- BiCa2Rb2As (P4mm): r2SCAN+rVV10 volume 38.1 Å^3/atom